spinel FeYb2S4; DFT (r2SCAN); density of states at the Fermi level with spin-orbit coupling 1.45 per eV per atom
In2AuCuTe4 (No. 121); r²SCAN+rVV10; density of states at the Fermi level with spin-orbit coupling 0.00 per eV per atom
Bi2Ca3Sb (No. 193); r²SCAN+rVV10; density of states at the Fermi level with spin-orbit coupling 0.26 per eV per atom
Eu2TlBr6 (No. 162); r²SCAN+rVV10; density of states at the Fermi level with spin-orbit coupling 0.58 per eV per atom